Calculated properties

With r²SCAN+U, we obtain for LiNi2O4V [Cmmm] a magnetic moment per atom of 0.25 μ_B/atom. With r²SCAN+rVV10, we obtain for PbIF [I4/mmm] a magnetic moment per atom of 0.00 μ_B/atom. With r²SCAN+rVV10, we obtain for K2PdO2 [Immm] a magnetic moment per atom of 0.00 μ_B/atom. Calculations on Al3Sn7 [C2/m] with r²SCAN yield a magnetic moment per atom of 0.00 μ_B/atom. Calculations on Hf2O7Y2 [Cmcm] with r²SCAN yield a magnetic moment per atom of 0.00 μ_B/atom. Calculations on Li2MnSn [F-43m] with r²SCAN yield a magnetic moment per atom of 0.00 μ_B/atom. Calculations on InNb2O5 [Cmmm] with r²SCAN yield a magnetic moment per atom of 0.00 μ_B/atom. With r²SCAN+rVV10, we obtain for MnNSU [P4/nmm] a magnetic moment per atom of 0.50 μ_B/atom. With GGA-PBEsol, we obtain for Y2SbTe5 [Amm2] a magnetic moment per atom of 0.00 μ_B/atom. With r²SCAN+rVV10, we obtain for CsO3V [Pm-3m] a magnetic moment per atom of 0.00 μ_B/atom. With r²SCAN, we obtain for BeOsV [Pnma] a magnetic moment per atom of 0.00 μ_B/atom. With optB86b-vdW, we obtain for Ba4I2Sb5 [I4/mmm] a magnetic moment per atom of 0.00 μ_B/atom. With rev-vdW-DF2, we obtain for F3N [P6_3mc] a magnetic moment per atom of 0.00 μ_B/atom. With r²SCAN, we obtain for Ag2CuZrF8 [P-1] a magnetic moment per atom of 0.00 μ_B/atom. Calculations on CsAu3S2 [P-3m1] with r²SCAN+rVV10 yield a magnetic moment per atom of 0.00 μ_B/atom. Calculations on Ti5Rh6Sn6 [R-3m] with r²SCAN yield a magnetic moment per atom of 0.00 μ_B/atom.